Q: What does PET-OMAD-S (machine-learned potential) give for TlO (I4/mmm)?
A: The unit cell volume is 160.2 Å³, the number of atoms in the cell is 8 and the volume per atom is 20.03 Å³.

Task: estimate the r2SCAN+U result for Sr2CuFeO5 (P4/mmm).
Answer: unit cell volume (9 atoms) 112.7 Å³